* NbCrO<sub>4</sub> in P-1: a learned potential, harmonic, on a structure that the potential relaxed and DFT didn't ω<sub>upper</sub>/ω<sub>lower</sub> of the lowest phonon gap (MLIP, 1 if none) 1, E<sub>ZP</sub> (ML potential) 75.4 meV/atom, vibrational entropy at 298 K from a machine-learning potential 93.6 J/(mol K)
* GaCoMn in I4mm: a learned potential, harmonic, on a structure that the potential relaxed and DFT didn't ω<sub>upper</sub>/ω<sub>lower</sub> of the lowest phonon gap (MLIP, 1 if none) 1, E<sub>ZP</sub> (ML potential) 34.0 meV/atom, vibrational entropy at 298 K from a machine-learning potential 91.5 J/(mol K)